Calculated properties

Hf5GeN8 (space group R-3m) / r²SCAN / unit cell volume (hexagonal axes): 531.5 Å³ / number of formula units Z: 3
Al2Sn2Si2O11 (space group P-1) / rev-vdW-DF2 / unit cell volume (Z = 1): 243.7 Å³ / volume per atom: 14.33 Å³
NaZr2VF11 (space group C2/m) / r2SCAN+U / unit cell volume (30 atoms): 435.0 Å³
IrGaAl2 (space group Cmcm) / BEEF-vdW / unit cell volume (16 atoms): 250.8 Å³
K4NaCl5 (space group I4/m) / GGA-PBE / unit cell volume: 608.0 Å³ / number of formula units Z: 2
LiAlHf2O6 (space group Pmm2) / SevenNet-l3i5 (machine-learned potential) / unit cell volume: 128.9 Å³ / number of atoms in the cell: 10
HgInPTe (space group R3m) / HSE06 / unit cell volume (hexagonal axes): 359.9 Å³ / number of formula units Z: 3 / volume per atom: 29.99 Å³
tellurium (space group P6/mmm) / GGA-PBE / unit cell volume: 31.11 Å³ / number of atoms in the cell: 1 / volume per atom: 31.11 Å³
AgRu (space group Ama2) / GGA-PBEsol / unit cell volume: 241.8 Å³ / number of formula units Z: 8
La2Au2GeIn (space group P3m1) / PET-OMat-S (machine-learned potential) / unit cell volume: 152.0 Å³ / number of atoms in the cell: 6 / volume per atom: 25.34 Å³
mercury(I) tellurite (space group Pma2) / r2SCAN+rVV10 / unit cell volume (12 atoms): 233.2 Å³
Pt2Ga5 (space group C2/c) / r²SCAN / unit cell volume (Z = 4): 482.4 Å³
TeSe3O12 (space group P-1) / GGA-PBE / unit cell volume (16 atoms): 175.0 Å³
VW3CN3 (space group Amm2) / r²SCAN / unit cell volume (Z = 2): 157.6 Å³ / volume per atom: 9.852 Å³
L12 Ni3Ge (space group Pm-3m) / r2SCAN+rVV10 / unit cell volume: 43.63 Å³ / number of atoms in the cell: 4
TaMoRuCo2Rh3 (space group Pm) / SOGGA / unit cell volume: 104.8 Å³ / number of atoms in the cell: 8
Nb2CoIr5 (space group I4/mmm) / GGA-PBEsol / unit cell volume (Z = 2): 227.3 Å³ / volume per atom: 14.21 Å³
Na2ScO6Br (space group R-3) / MACE-MPA-0 (machine-learned potential) / unit cell volume (hexagonal axes, 30 atoms): 348.2 Å³
Si3Ge2Sn (space group Imm2) / LDA / unit cell volume (Z = 2): 267.4 Å³
In5AlAs6 (space group Immm) / PET-OMat-S (machine-learned potential) / unit cell volume: 587.7 Å³ / number of atoms in the cell: 24 / volume per atom: 24.49 Å³
TlCu(SO4)(OH) (space group P21/m) / r2SCAN+U+rVV10 / unit cell volume: 225.2 Å³ / number of atoms in the cell: 18
NbNi8InGa6 (space group Pm-3m) / r2SCAN+rVV10 / unit cell volume (Z = 1): 201.8 Å³
rutile GeO2 (space group P42/mnm) / PBE+D3(BJ) / unit cell volume (6 atoms): 57.51 Å³
RbClF (space group I4/mmm) / r²SCAN / unit cell volume (12 atoms): 295.8 Å³ / volume per atom: 24.65 Å³